First-principles data

crystal	symmetry	method	result
InGaPAs	Pmn21	GGA-PBE	unit cell volume 200.2 Å³; number of atoms in the cell 8
C6H8O5	P2/c, no. 13	rVV10	unit cell volume 629.4 Å³; number of formula units Z 4
CdI2-type titanium(II) chloride	-	DFT-LDA	unit cell volume 54.18 Å³; number of formula units Z 1
C14H10BrN3O3S	P-1, no. 2	r2SCAN+rVV10	unit cell volume (64 atoms) 701.4 Å³
InLuN4Sc2	I4/mmm, no. 139	GGA-PBEsol	unit cell volume 193.3 Å³; number of atoms in the cell 16
Li2N2Sn	P-3m1, no. 164	r²SCAN	unit cell volume 50.03 Å³; number of formula units Z 1; volume per atom 10.01 Å³
Co4Pt3	I4/mmm, no. 139	MACE-MPA-0 (machine-learned potential)	unit cell volume (14 atoms) 184.9 Å³; volume per atom 13.21 Å³
As2Ga3P	Cm, no. 8	PET-OMAD-S (machine-learned potential)	unit cell volume 523.0 Å³; number of formula units Z 4
CaRhS6Sr2	P21/c, no. 14	r2SCAN+rVV10	unit cell volume (20 atoms) 444.1 Å³
Al2Te2Se	C2221	r2SCAN+rVV10	unit cell volume 590.4 Å³; number of atoms in the cell 20; volume per atom 29.52 Å³
Ga2GeIr4Mg4Si	I4mm, no. 107	HSE	unit cell volume 410.5 Å³; number of formula units Z 2; volume per atom 17.11 Å³
MgGeF6·6H2O	P21/c, no. 14	r2SCAN+rVV10	unit cell volume (Z = 2) 503.4 Å³
Na4Se4Sn	P-43m, no. 215	r2SCAN+rVV10	unit cell volume 256.9 Å³; number of formula units Z 1
CrHo2O6	C2/c, no. 15	r²SCAN	unit cell volume (36 atoms) 431.6 Å³
quaternary Heusler CoMnNiSn	-	r²SCAN	unit cell volume 220.1 Å³; number of atoms in the cell 16; volume per atom 13.76 Å³
O8Ti3Zr	Immm, no. 71	LDA+U	unit cell volume 259.7 Å³; number of formula units Z 2